First-principles data

Ga2 Mo1 Ti5 in P-4m2 by r²SCAN => E above hull 58 meV atom⁻¹, energy of cohesion 4.67 eV atom⁻¹, Fermi-level density of states 0.93 per eV per atom, γ_band 17.60 mJ/(mol K²), mass density 6.19 g/cm³
H1 La1 Pd2 Si1 in Cmcm by r²SCAN => E above hull 0.0 meV atom⁻¹, energy of cohesion 4.68 eV atom⁻¹, Fermi-level density of states 0.30 per eV per atom, γ_band 3.50 mJ/(mol K²), mass density 7.93 g/cm³
Co5 Ni5 Y2 in Pmmm by r²SCAN => E above hull 40 meV atom⁻¹, energy of cohesion 4.77 eV atom⁻¹, Fermi-level density of states 0.67 per eV per atom, γ_band 19.1 mJ/(mol K²), mass density 7.78 g/cm³
P3 Sc2 Zr1 in Pnma by r²SCAN => E above hull 0.0 meV atom⁻¹, energy of cohesion 5.65 eV atom⁻¹, Fermi-level density of states 0.23 per eV per atom, γ_band 3.24 mJ/(mol K²), mass density 4.07 g/cm³
CaAu2ZnGa2 in P-3m1 by r²SCAN => E above hull 47 meV atom⁻¹, energy of cohesion 3.16 eV atom⁻¹, Fermi-level density of states 0.31 per eV per atom, γ_band 4.32 mJ/(mol K²), mass density 9.10 g/cm³, DFT+SOC formation energy -0.491 eV atom⁻¹
Np6 O12 Pu1 in R-3 by r²SCAN => E above hull 8 meV atom⁻¹, energy of cohesion 6.89 eV atom⁻¹, Fermi-level density of states 0.63 per eV per atom, γ_band 28.3 mJ/(mol K²), mass density 10.6 g/cm³, DFT+SOC formation energy -3.516 eV atom⁻¹
Au1 Cu4 Zn8 in I4/mmm by r²SCAN => E above hull 63 meV atom⁻¹, energy of cohesion 2.45 eV atom⁻¹, Fermi-level density of states 0.18 per eV per atom, γ_band 5.5 mJ/(mol K²), mass density 9.11 g/cm³, DFT+SOC formation energy -0.079 eV atom⁻¹
Ni3Pt in P63/mmc by r²SCAN => E above hull 33 meV atom⁻¹, energy of cohesion 4.97 eV atom⁻¹, Fermi-level density of states 0.91 per eV per atom, γ_band 8.60 mJ/(mol K²), mass density 12.91 g/cm³, DFT+SOC formation energy -0.053 eV atom⁻¹